compound	space group	functional	vibrational entropy (50 K) [J/(mol K)]	vibrational entropy (100 K) [J/(mol K)]	vibrational entropy (200 K) [J/(mol K)]	vibrational entropy (298 K) [J/(mol K)]	vibrational entropy (600 K) [J/(mol K)]	vibrational entropy (1000 K) [J/(mol K)]
K3NbS4	Pnma	r2SCAN+rVV10	44.0	116.8	222.4	293.6	427.2	528.0
Ho6WO12	R-3	r²SCAN	34	116	277	414	703	937
platinum indium silicide Pt5InSi	P4/mmm	r²SCAN	37.8	107.1	205.1	269.5	388.5	476.7
Li3FeF6	Pna21	r2SCAN+U	10	45	131	206	362	485